## Zr2TiPt4Sb4 (I-42m)
DFT (r2SCAN) results
remark: signs depend on the cell's orientation
purely electronic Pockels coefficient r41: 1.67 pm/V
purely electronic Pockels coefficient r63: 1.61 pm/V

## La2SiCl2 (P-3m1)
r2SCAN+rVV10 results
cell volume per atom: 28.9 Å3/atom

## GaTaO4 (C2/m), n-type carriers
r2SCAN with spin–orbit coupling results
(S²σ/τ)_max at T = 300 K: 6.8 ×10¹⁰ W/(m K² s)
(S²σ/τ)_max at T = 600 K: 16 ×10¹⁰ W/(m K² s)
(S²σ/τ)_max at T = 900 K: 25 ×10¹⁰ W/(m K² s)

## Zr12ZnAl3 (P4/mmm)
DFT (r2SCAN) results
cell volume per atom: 20.8 Å3/atom

## Al2GeSiTe2 (R3m)
r2SCAN+rVV10 results
cell volume per atom: 27.6 Å3/atom

## Pd4BBi (C2/c)
DFT (r2SCAN) results
real permittivity ε′ at 633 nm: -5.5
ε_2 at 633 nm: 18

## Ta2SeS2 (P21/m)
DFT (r2SCAN) results
G: 50.8 GPa
Young's modulus: 128 GPa
Poisson ratio: 0.26
mass density: 8.86 g/cm^3
incompressibility K: 86.0 GPa
universal elastic anisotropy index: 0.37

## PtCo3 (Pm-3m)
WC results
Θ_D (elastic): 437.4 K

## BaAs2O6 (P-31m), free holes
HSE06 with spin–orbit coupling results
Seebeck coefficient at 600 K and a carrier concentration of 1e+18 cm⁻³: 840 uV/K
Seebeck coefficient at 600 K and a carrier concentration of 1e+19 cm⁻³: 641 uV/K
Seebeck coefficient at 600 K and a carrier concentration of 1e+20 cm⁻³: 443 uV/K
Seebeck coefficient at 600 K and a carrier concentration of 1e+21 cm⁻³: 245 uV/K

## Zr2NbC3 (Pnma)
DFT (r2SCAN) results
unscreened free-electron (Drude) plasma energy: 4.55 eV
unscreened plasma energy (minimum over polarisation directions): 4.31 eV
lowest bulk plasmon energy: 16.77 eV
solar absorptance at zero transmittance: 52 %
light transmittance τ_v of a 10 nm layer: 36 %
spectral width of the hyperbolic regime: 0.00 eV

## Sr2AgAl (P2_1/m)
DFT (PBEsol) results
Θ_D (elastic): 164.8 K

## Y2Fe2CSn2 (C2/m)
DFT (r2SCAN) results
remark: without LO-TO splitting
top zone-centre optical mode: 910 cm⁻¹

## CaFe6Ge6 (Immm)
DFT (r2SCAN) results
average Bader volume of Ca: 11.7 Å³
average Bader volume of Fe: 11.9 Å³
average Bader volume of Ge: 17.0 Å³

## MnCu5P (P4/mmm)
DFT (PBEsol) results
cell volume per atom: 12.7 Å3/atom

## BaCdO2 (P-4m2)
r2SCAN+U results
mass density: 6.50 g/cm^3

## NaAg2SbBr6 (R3)
hybrid DFT (HSE06) results
theoretical width of the largest electronic gap close to E_F: 3.374 eV
theoretical highest occupied to lowest unoccupied eigenvalue gap: 3.374 eV